Calculated properties

MnCl3 (space group #15)
functional: r2SCAN+U
largest atomic moment: 3.86 μB
magnetisation: 0.52 T
size of the spin polarisation at Fermi level: 100 %
lead of parallel spins over the best other order: 17 meV per magnetic atom

GeSe2 (space group #164), 2D slab, 2-layer stack
functional: optB88-vdW
cleavage energy: 0.38 J/m²

PdBa2H5 (space group #107)
functional: r2SCAN
density: 4.88 g/cm³
cohesive energy: 3.01 eV/atom
states at Fermi level: 0.249 per eV per atom

ordered Na1.25Li0.75Te (space group #215)
functional: PBEsol
mean electron effective mass: 0.22 electron masses

PtTaSi (space group #129)
functional: PBE
net magnetic moment: 0.00 μB per atom

Cd6Se5Te (space group #146), V_Se^× (site 3 of 3), 24 atoms per supercell
functional: HSE06@PBE
calculated widest gap near the Fermi level: 1.716 eV
calculated gap between filled and empty levels: 1.716 eV

Al5GaPd3 (space group #156)
functional: r2SCAN
width of the hyperbolic range of photon energy: 0.00 eV
chroma C*: 41
lightness L*: 93
redness a*: -8
yellowness b*: 41
least plasma energy over polarisations: 7.83 eV

Li2ZrN2 (space group P-3m1)
functional: GW (G0W0 from PBEsol)
calculated smallest direct gap: 3.356 eV